According to r²SCAN, Hf2Ir3Zn2 (space group C2/m) has a permittivity at 633 nm (ε1) of 9.3 and a permittivity at 633 nm (ε2) of 20.

According to r²SCAN, Cl<sub>i</sub><sup>0</sup> in FrIBrCl (space group R3m, No. 160) (32-atom cell) (remark: doubtful) has a calculated widest gap near the Fermi level of 0.849 eV.